MACE-MPA-0 (machine-learned potential) predicts that O6SnTeZn [P312, trigonal] has a unit-cell volume (9 atoms) of 110.9 Å³.

GGA-PBE gives CoMnNiPd [Pmm2, orthorhombic] a unit-cell volume of 51.31 Å³, a number of formula units Z of 1 and a volume per atom of 12.83 Å³.

GGA-PBE gives CdZnO2 [Pm] a unit-cell volume (12 atoms) of 143.9 Å³.

GGA-PBEsol predicts that Cd2OSe [I-42d, tetragonal] has a unit-cell volume of 338.5 Å³ and a number of atoms in the cell of 16.

PET-OMat-S (machine-learned potential) gives AuIn2Ni2 [P3m1, trigonal] a unit-cell volume (5 atoms) of 87.15 Å³.

B1WC gives AgAuI2 [C2/m, monoclinic] a unit-cell volume (Z = 2) of 255.0 Å³.

r²SCAN gives Hf2KN4Ti [Pm, monoclinic] a unit-cell volume (16 atoms) of 202.2 Å³.

r²SCAN predicts that AuIn2 [Fm-3m, cubic] has a unit-cell volume (12 atoms) of 284.3 Å³ and a volume per atom of 23.69 Å³.

PET-OMat-S (machine-learned potential) predicts that PbSiGe3C5 [R3m] has a unit-cell volume (hexagonal axes) of 391.8 Å³ and a number of formula units Z of 3.

B3LYP predicts that FIrO15Pt7 [R3, rhombohedral] has a unit-cell volume (hexagonal axes, 72 atoms) of 736.6 Å³.

MACE-MPA-0 (machine-learned potential) predicts that Co2Mg3Y [P6/mmm, hexagonal] has a unit-cell volume of 113.0 Å³ and a number of formula units Z of 1.

r2SCAN+U gives CdInMoO6Sn [R3, rhombohedral] a unit-cell volume (hexagonal axes, Z = 3) of 375.0 Å³ and a volume per atom of 12.50 Å³.

MACE-MPA-0+D3(BJ) (machine-learned potential) gives BaS2Te [P-42_1m, tetragonal] a unit-cell volume (Z = 2) of 215.8 Å³.

GGA-PBEsol gives LiNa3S6 [Cm, monoclinic] a unit-cell volume of 401.0 Å³ and a number of formula units Z of 2.

PET-OMat-S (machine-learned potential) predicts that Al4NiRu [R-3m, rhombohedral] has a unit-cell volume (hexagonal axes) of 289.4 Å³, a number of atoms in the cell of 18 and a volume per atom of 16.08 Å³.

r2SCAN+rVV10 gives Pt4Sb4Sr3 [Immm, orthorhombic] a unit-cell volume of 551.5 Å³ and a number of atoms in the cell of 22.

r²SCAN predicts that BaO9Sn2Sr2Ti [P3m1, trigonal] has a unit-cell volume (15 atoms) of 197.1 Å³.

r2SCAN+U predicts that B6Cu9O22Ti2 [P-1, triclinic] has a unit-cell volume of 854.1 Å³, a number of formula units Z of 2 and a volume per atom of 10.95 Å³.

r²SCAN gives Sr8PdGe2 [C2/m] a unit-cell volume of 809.4 Å³ and a number of atoms in the cell of 22.

GGA-PBE predicts that BrEuGdO2 [C2/m, monoclinic] has a unit-cell volume of 416.0 Å³, a number of formula units Z of 4 and a volume per atom of 20.80 Å³.

GGA-PBEsol predicts that C5Si5Sn6 [P3m1, trigonal] has a unit-cell volume (Z = 1) of 288.5 Å³.

AM05 gives Ag2SSe3SiSr [P1, triclinic] a unit-cell volume (8 atoms) of 192.3 Å³ and a volume per atom of 24.04 Å³.

PET-MAD-S 1.6 (machine-learned potential) predicts that Ag2SiTe3 [Cm] has a unit-cell volume of 366.8 Å³ and a number of formula units Z of 2.

r²SCAN gives LiSc2CoC4 [Immm] a unit-cell volume of 168.8 Å³ and a number of atoms in the cell of 16.